Calculated properties

r2SCAN+rVV10 run on BaSnTe2 (space group R-3m) finished: unit-cell volume (hexagonal axes, Z = 3) = 451.1 Å³
r2SCAN+D4 run on joséite-B (Bi4Te2S) finished: unit-cell volume (hexagonal axes, 21 atoms) = 694.0 Å³
DFT (r2SCAN) run on cubic cuprous selenide (space group Fm-3m, cubic) finished: unit-cell volume = 192.6 Å³, number of atoms in the cell = 12, volume per atom = 16.05 Å³
HISS+SOC run on LuRu3B (lutetium ruthenium boride) (space group Pm-3m, cubic) finished: unit-cell volume (5 atoms) = 70.10 Å³
vdW-DF run on La-Co-Ga-Bi compound LaCoGa2Bi (space group P4/mmm, tetragonal) finished: unit-cell volume = 125.1 Å³, number of atoms in the cell = 5, volume per atom = 25.03 Å³
MACE-MPA-0 (machine-learned potential) run on Ga2AlNAs2 (space group Cm, monoclinic) finished: unit-cell volume = 227.0 Å³, number of formula units Z = 2
r2SCAN+SOC run on ordered Ga0.4Al0.6 (space group R-3m, rhombohedral) finished: unit-cell volume (hexagonal axes, 15 atoms) = 246.0 Å³
DFT (r2SCAN) run on Sr-Zn-Sn compound Sr2Zn6Sn3 (space group P-62m, hexagonal) finished: unit-cell volume = 252.9 Å³, number of formula units Z = 1
DFT (r2SCAN) run on K3Na2HgF9 (potassium sodium mercury fluoride) (space group P-3m1, trigonal) finished: unit-cell volume = 244.2 Å³, number of atoms in the cell = 15, volume per atom = 16.28 Å³
rev-vdW-DF2 run on Pd-Pt-Al compound PdPt2Al3 (space group P4/mmm, tetragonal) finished: unit-cell volume = 86.99 Å³, number of formula units Z = 1, volume per atom = 14.50 Å³
EAM (force field) run on Co-Ni-Al compound CoNi2Al3 (space group P21/m, monoclinic) finished: unit-cell volume (12 atoms) = 137.1 Å³
PET-OMat-S (machine-learned potential) run on Ca-Ag-In compound CaAgIn5 (space group P4/mmm, tetragonal) finished: unit-cell volume (Z = 1) = 182.9 Å³